First-principles data

[PET-OMat-S (machine-learned potential)] Mn5Ru [Amm2]: cell volume V (12 atoms) = 134.7 Å³
[r2SCAN+rVV10] Ba3AuAs [C2/m, monoclinic]: cell volume V (20 atoms) = 742.8 Å³